Calculated properties

When orthorhombic BiCaCrO<sub>5</sub> (No. 61) is calculated with r2SCAN+U, the ⟨V<sub>Bader</sub>⟩(Ca) is 11.9 Å³, the ⟨V<sub>Bader</sub>⟩(Bi) is 21.2 Å³, the ⟨V<sub>Bader</sub>⟩(Cr) is 7.6 Å³ and the ⟨V<sub>Bader</sub>⟩(O) is 15.2 Å³. When monoclinic Be<sub>2</sub>CdTe<sub>4</sub>Zn (No. 6) is calculated with MACE-MPA-0 (machine-learned potential), the lowest zone-centre optic mode frequency (negative when imaginary) is 39.53 1/cm. We ran r2SCAN+rVV10 on BaCa2ZnSe4 (Cmcm) (remark: has imaginary modes; without LO-TO splitting) and found that its maximum zone-center phonon frequency (no LO-TO splitting) is 256 1/cm. When Nb<sub>Cu</sub> in tetragonal AgCu<sub>2</sub>NbSe<sub>4</sub> (No. 111) is calculated with r2SCAN+rVV10 with HSE06 band edges, the no-phonon line energy for electron trapping by the defect in charge state +1 is 1.12 eV, the d<sub>FC</sub> (electron capture, initial charge state +1) is 0.03 eV, the luminescence peak if a centre of charge +1 captures an electron radiatively is 1.09 eV and the free-to-bound emission linewidth at 300 K (electron capture in charge state +1) is 0.10 eV. We ran r²SCAN on Al5P3Sb2 (R3m) (-4.5% biaxial strain in the (10-10) plane) and found that its strain energy is 47.33 meV per atom and its direction-averaged in-plane stress σ<sub>ip</sub> (positive for tension) is -7.139 GPa. When orthorhombic PtRb<sub>2</sub>S<sub>2</sub> (No. 36) is calculated with HSE06, the calculated minimum direct band gap is 2.89 eV, the calculated E<sub>g</sub>^SOC is 2.40 eV and the calculated minimum direct band gap with spin-orbit coupling is 2.84 eV. We ran r²SCAN on orthorhombic La<sub>2</sub>O<sub>13</sub>P<sub>4</sub> (No. 20) and found that its E<sub>hull</sub> is 20 meV per atom, its cohesion energy is 5.96 eV per atom and its density ρ is 3.44 g/cc. When cubic Ag<sub>4</sub>CaPd (No. 216) is calculated with r²SCAN (remark: metallic, and in good metals electrons carry most of the heat), the electronic thermal conductivity from the Wiedemann–Franz law at 300 K is 48 W/(m·K), the Pugh's ratio B/G is 2.87, the compressional wave velocity is 3.87 km/s, the shear-wave speed c<sub>s</sub> is 1.89 km/s, the Debye velocity is 2.12 km/s, the T<sub>Debye</sub> is 236 K and the κ<sub>L</sub>,min is 0.59 W/(m·K). When Rb vacancy in Rb2TbYO4 (P-3m1) is calculated with DD-RSH-CAM (remark: further charges may be stable; 4f levels left out), the (0/−) level relative to the valence band maximum is 1.79 eV and the (0/−) level's depth below the conduction band minimum is 5.13 eV. When tetragonal Cu<sub>2</sub>MgNi (No. 139) is calculated with r²SCAN, the D(E<sub>F</sub>) is 0.40 per eV per atom. We ran MACE-MPA-0 (machine-learned potential) on tetragonal Ag<sub>2</sub>MgSnTe<sub>4</sub> (No. 82) (-2.4% uniaxial strain along [100]) and found that its strain energy is 0.994 meV per atom and its uniaxial normal stress (compression negative) is -0.368 GPa. When cubic CdIn<sub>2</sub>S<sub>4</sub> is calculated with PBE+D3, the E<sub>f</sub> is -0.66 eV per atom. When orthorhombic NiSiTi (No. 62) (+3.6% shear strain between [010] and [001]) is calculated with TASK, the calculated bandgap is 0.00 eV. We ran r2SCAN+rVV10 on tetragonal BaOSb<sub>2</sub>Sc<sub>2</sub> (No. 123) and found that its incompressibility is 60 GPa. When Cr<sub>W</sub> in cubic TiV<sub>4</sub>W (No. 216) (1 in 4) is calculated with r²SCAN, the energy of substitution is 1.45 eV. We ran r²SCAN on tetragonal CrTaW<sub>4</sub> (No. 123) and found that its EFG tensor eigenvalue V<sub>zz</sub> for Ta is 8.70 ×10²¹ V/m², its η<sub>Q</sub>(Ta) is 0.00, its magnitude of e²qQ/h at the Ta site is 667 MHz, its highest Ta NQR frequency is 143 MHz, its EFG tensor eigenvalue V<sub>zz</sub> for Cr is -1.83 ×10²¹ V/m² and its η<sub>Q</sub>(Cr) is 0.00.